| crystal | space group | theory | vib. free energy (50 K) [meV/atom] | vib. free energy (100 K) [meV/atom] | vib. free energy (200 K) [meV/atom] | vib. free energy (298 K) [meV/atom] | vib. free energy (600 K) [meV/atom] | vib. free energy (1000 K) [meV/atom] |
|---|---|---|---|---|---|---|---|---|
| K3(CO3)F | R-3c | r2SCAN meta-GGA | 68 | 65 | 49 | 25 | -85 | -285 |
| CaPbSr | No. 62 | r2SCAN meta-GGA | 17 | 10 | -21 | -63 | -237 | -527 |
| Ba2OP2Sr2 | No. 139 | r²SCAN+rVV10 | 27 | 22 | -2 | -37 | -186 | -443 |
| AgFSrTe | No. 129 | r2SCAN meta-GGA | 22 | 16 | -11 | -49 | -208 | -480 |